DFT results

r²SCAN with HSE06 band edges gives interstitial barium (Baᵢ) in Ba₃NF₃ in P2₁/m, #11 (in equilibrium with the phases into which the crystal would decompose) a formation energy with Fermi level at valence band top (charge 0) of 2.92 eV.